Q: What does LDA give for antiperovskite CInSc3?
A: The volume of the unit cell is 88.14 Å³, the number of formula units Z is 1 and the volume per atom is 17.63 Å³.

Q: What does MACE-MPA-0 (machine-learned potential) give for ordered GeS0.2Te0.8 (Imm2, orthorhombic)?
A: The cell volume (20 atoms) is 544.1 Å³.

Task: estimate the r2SCAN result for CaSb2Zr (Fd-3m, cubic).
Answer: conventional cell volume 1811 Å³ and number of atoms in the cell 64

Task: estimate the r2SCAN result for As2CuLa2O2Rh (P-4m2, tetragonal).
Answer: volume of the conventional unit cell 145.8 Å³ and number of atoms in the cell 8

Task: estimate the WC result for BaO2Sn (Pmmn, orthorhombic).
Answer: unit-cell volume 188.0 Å³ and number of atoms in the cell 8

Q: What does PBE give for FeMnNi2 (P4/mmm, tetragonal)?
A: The cell volume (Z = 1) is 47.36 Å³ and the volume per atom is 11.84 Å³.

Q: What does r2SCAN give for Cu16Y2Zn (R3m, rhombohedral)?
A: The cell volume (hexagonal axes) is 770.6 Å³ and the number of formula units Z is 3.

Task: estimate the PBEsol result for InRu4Sc5 (P4/mmm, tetragonal).
Answer: conventional cell volume (10 atoms) 170.8 Å³

Q: What does PBE give for HfPdSi (Pnma, orthorhombic)?
A: The conventional cell volume (12 atoms) is 195.2 Å³ and the volume per atom is 16.27 Å³.

Task: estimate the LDA result for O8ScTa2Y (P2, monoclinic).
Answer: unit cell volume (Z = 1) 139.2 Å³

Q: What does r2SCAN give for Ti4FeCd (P4/mmm)?
A: The unit cell volume (Z = 1) is 96.77 Å³.

Q: What does optB88-vdW give for orthorhombic perovskite calcium zirconate?
A: The cell volume V (20 atoms) is 259.6 Å³.

Task: estimate the r2SCAN result for O4PbPd2 (I4_1/a, tetragonal).
Answer: unit cell volume 342.2 Å³ and number of formula units Z 4

Q: What does r2SCAN give for Hg3STe3Zn (R3m, rhombohedral)?
A: The unit cell volume (hexagonal axes) is 750.8 Å³, the number of formula units Z is 3 and the volume per atom is 31.28 Å³.

Q: What does SOGGA11 give for Sr2ZrTiO6 (C2/m)?
A: The volume of the conventional unit cell (20 atoms) is 266.7 Å³.

Q: What does r2SCAN+rVV10 give for FISn (Pnma, orthorhombic)?
A: The cell volume V (Z = 4) is 322.9 Å³ and the volume per atom is 26.91 Å³.

Task: estimate the r2SCAN result for HfO8Ti3 (C222, orthorhombic).
Answer: unit-cell volume 289.2 Å³ and number of formula units Z 2

Q: What does PBE give for ordered InAs0.5Sb0.5 (P3m1, trigonal)?
A: The unit cell volume is 132.0 Å³ and the number of atoms in the cell is 4.

Q: What does r2SCAN give for B8CaMgNb2 (Immm, orthorhombic)?
A: The volume of the unit cell is 240.0 Å³ and the number of formula units Z is 2.

Task: estimate the r2SCAN+rVV10 result for CsGdSe4 (P4/nbm, tetragonal).
Answer: unit cell volume (Z = 2) 354.5 Å³ and volume per atom 29.54 Å³

Task: estimate the BLYP result for In2O16Rb2Te6 (P-1, triclinic).
Answer: cell volume V (26 atoms) 509.6 Å³

Q: What does PBEsol give for CuTiZr (I4mm, tetragonal)?
A: The unit-cell volume (6 atoms) is 100.4 Å³.

Q: What does HSE06 give for C15 LaRh2?
A: The cell volume V is 442.3 Å³ and the number of atoms in the cell is 24.

Task: estimate the rVV10 result for In2O11Si4 (P-1, triclinic).
Answer: unit cell volume (17 atoms) 256.8 Å³

Task: estimate the PBEsol result for CsNdO2 (R-3m, rhombohedral).
Answer: unit cell volume (hexagonal axes) 230.1 Å³ and number of formula units Z 3

Q: What does PET-OMat-S (machine-learned potential) give for Al2Au3GaTe6 (Cm, monoclinic)?
A: The unit cell volume (Z = 2) is 763.7 Å³.

Q: What does r2SCAN give for ordered PtSe0.5S0.5 (P-4m2, tetragonal)?
A: The cell volume is 80.80 Å³ and the number of atoms in the cell is 4.

Task: estimate the r2SCAN result for BaRuSn4 (I4/mcm, tetragonal).
Answer: unit cell volume 687.6 Å³ and number of atoms in the cell 24

Task: estimate the r2SCAN+rVV10 result for Cs2P2S6 (Immm, orthorhombic).
Answer: cell volume V 587.8 Å³, number of formula units Z 2 and volume per atom 29.39 Å³

Task: estimate the rev-vdW-DF2 result for TaNb2WS8 (Imm2).
Answer: unit cell volume 457.2 Å³ and number of formula units Z 2

Q: What does PBEsol give for Cl6In2LaTl (R3, rhombohedral) (remark: doubtful)?
A: The unit-cell volume (hexagonal axes, Z = 3) is 1025 Å³.

Task: estimate the r2SCAN+rVV10 result for BiSn (Fmmm, orthorhombic).
Answer: cell volume V 484.3 Å³ and number of atoms in the cell 16